First-principles data

1. HfZnIn₂ in P4/mmm, No. 123: r2SCAN conventional cell volume 78.85 Å³, number of atoms in the cell 4
2. Pb₃Cr₂(PO₄)₄ in P2₁/c, No. 14: r2SCAN+U conventional cell volume 671.0 Å³, number of formula units Z 2
3. WS₂ in Cm, No. 8: PBE+D3(BJ) conventional cell volume (Z = 2) 104.2 Å³, volume per atom 17.36 Å³
4. Ca2PdCu4Ge3 in P-4m2: r2SCAN conventional cell volume (Z = 1) 171.6 Å³
5. CaCu4Zn2 in Pnma: r2SCAN conventional cell volume (28 atoms) 413.8 Å³, volume per atom 14.78 Å³
6. C₁₀H₁₂N₂O₄ in P1̄, No. 2: BEEF-vdW conventional cell volume 273.9 Å³, number of formula units Z 1
7. InGa₃Al₃As₇ in R3m, No. 160: PET-OMAD-S (machine-learned potential) conventional cell volume (hexagonal axes) 990.0 Å³, number of formula units Z 3
8. TiGe in F4̄3m, No. 216: PBEsol conventional cell volume 195.4 Å³, number of atoms in the cell 8, volume per atom 24.42 Å³
9. Ag2GeTe3 in Imm2: PET-OMat-S (machine-learned potential) conventional cell volume 387.5 Å³, number of atoms in the cell 12
10. rutile NbO2 in P42/mnm: PBEsol conventional cell volume 69.82 Å³, number of atoms in the cell 6, volume per atom 11.64 Å³
11. B20 PtAl in P213: r2SCAN+SOC conventional cell volume (Z = 4) 115.8 Å³
12. Al3P2As in Imm2: GFN1-xTB (tight binding) conventional cell volume (12 atoms) 257.1 Å³